Simulation summary

| Crystal | Space group | Method | Conventional cell volume [Å³] | Number of formula units Z | Volume per atom [Å³] |
|---|---|---|---|---|---|
| In3As2 | P-3m1 | DFT-HSE06 | 132.6 | 1 | 26.51 |